DFT results

AgCd2AlO4 (space group I-42m, no. 121), Co atom occupying an Al lattice site by DD-RSH-CAM -> (+1/0) charge transition level above the VBM 0.43 eV, donor ionization energy (+1/0) 2.03 eV
Rb2CoSe2 (space group Ibam) by r²SCAN+rVV10 shifted to the HSE06 gap -> photon energy at which the direct absorption coefficient reaches 1 μm⁻¹ 3.44 eV, calculated optical absorption onset relative to Eg 0.12 eV, photon energy at which the direct absorption coefficient reaches 10 μm⁻¹ 3.44 eV, linear absorption coefficient (direct transitions, 589 nm) 0.00 per μm, limiting efficiency of a 0.5-micrometre-thick solar cell based on the direct absorption spectrum 1.5 %
BaYCuTe2Se (space group Cmcm) by r²SCAN and r²SCAN+rVV10 -> high-frequency relative permittivity 7.89, ionic permittivity 6.62, index of refraction (n) 2.81, refractive index anisotropy (Δn) 0.131, reflectivity below the band gap 0.226, electronic polarizability 28.6 Å³ per formula unit
Ir3Fe (space group Cmcm), +2% biaxial strain in the (001) plane, other dimensions held by PBEsol+DMFT -> maximum long-time d-shell magnetic moment in the paramagnetic phase 1.285 Bohr magnetons, largest instantaneous d-shell magnetic moment 2.215 Bohr magnetons, ratio of the quasiparticle effective mass to the band mass 1.710
(11-20) Fe2Si surface (space group P-3m1, no. 164), d_slab = 5.8 Å by DFT-PBEsol -> average nearest-neighbor distance ⟨dNN⟩ 2.345 angstrom, slab thickness between the outermost nuclei 4.115 angstrom, min. internuclear distance 2.315 angstrom
Hf4NiAl (space group I422, no. 97) by AM05 -> calculated bandgap energy 0.0 eV
Ir5Zn3 (space group Cmmm) by MACE-MPA-0 (machine-learned potential) (remark: without LO-TO splitting) -> highest Γ-point phonon frequency 191 cm-1
ScRh6P4 (space group P-6, no. 174) by DFT-r2SCAN (remark: elastically unstable) -> C11 337 GPa, C12 143 GPa, C13 146 GPa, C33 235 GPa, C44 -2.1 GPa